Calculated properties

- Al4 La1 Pd8 [I4/mmm]: r²SCAN reflectance at 450 nm 51 %, reflectance at 550 nm 55 %, reflectance at 633 nm 59 %, reflectance at 650 nm 59 %
- In3 Ir1 Mg3 [P6$_{3}$/mmc]: r²SCAN reflectance at 450 nm 63 %, reflectance at 550 nm 62 %, reflectance at 633 nm 65 %, reflectance at 650 nm 65 %
- Ga1 Ni4 Rh4 [I4/mmm]: r²SCAN reflectance at 450 nm 64 %, reflectance at 550 nm 69 %, reflectance at 633 nm 73 %, reflectance at 650 nm 74 %
- Pd3 Pt2 Sr8 [Cmmm]: r²SCAN reflectance at 450 nm 46 %, reflectance at 550 nm 57 %, reflectance at 633 nm 61 %, reflectance at 650 nm 61 %
- Ag4 In3 Mg2 [R$\bar{3}$m]: r²SCAN reflectance at 450 nm 71 %, reflectance at 550 nm 66 %, reflectance at 633 nm 64 %, reflectance at 650 nm 64 %
- SrRhPb [C2/m]: r²SCAN reflectance at 450 nm 44 %, reflectance at 550 nm 52 %, reflectance at 633 nm 57 %, reflectance at 650 nm 57 %
- Fe3 Mn1 O12 Sr4 [Im$\bar{3}$m]: r²SCAN+U reflectance at 450 nm 33 %, reflectance at 550 nm 20 %, reflectance at 633 nm 21 %, reflectance at 650 nm 23 %
- Ga14 Sn1 Zn1 [P4/mmm]: r²SCAN reflectance at 450 nm 93 %, reflectance at 550 nm 93 %, reflectance at 633 nm 93 %, reflectance at 650 nm 92 %